First-principles data

## TiPd7 (P-6m2)
PET-OMat-S (machine-learned potential) results
c44: 43.09 GPa
νH: 0.360
longitudinal wave speed cL in a polycrystal: 4.746 km/s
aggregate shear-wave velocity VS: 2.218 km/s
Debye temperature from elastic constants: 299.9 K

## HoH3 (P-3c1), electrons
r2SCAN + SOC results
remark: The undoped crystal's own electrons and holes change the coefficient by 10 μV/K or more up to 10¹⁹ per cm³ at 300 K, up to 10²⁰ at 600 K and up to 10²⁰ at 900 K, and the second set's often at heavier doping and lower temperature too. Those values, of which some even have their sign reversed, hang on the gap, and on giving electrons and holes the same relaxation time. r2SCAN usually makes a gap too narrow. In the DFT code and without spin-orbit coupling, HSE06 gives these bands a gap of 0.18 eV
Seebeck coefficient at 900 K and a carrier concentration of 1e+18 cm⁻³: 11 μV/K
Seebeck coefficient at 900 K and a carrier concentration of 1e+19 cm⁻³: -5 μV/K
Seebeck coefficient at 900 K and a carrier concentration of 1e+20 cm⁻³: -99 μV/K

## YSc3O6 (Ia-3), interstitial Sc, at the chemical potential limit most favorable to the defect
r2SCAN with HSE06 band edges results
remark: further charges may be stable
energy of formation for net charge +3 with the electron chemical potential at the VBM: -10.14 eV
energy of formation for net charge +2 with the electron chemical potential at the VBM: -6.06 eV
energy of formation for net charge -1 with the electron chemical potential at the VBM: 8.38 eV

## CuFeBr4 (C2221)
r2SCAN+U+rVV10 results
mh* (∥ b): 3.5 m_e
hole effective mass along the a axis: 4.6 m_e
hole mass parallel to the c-axis: 12 m_e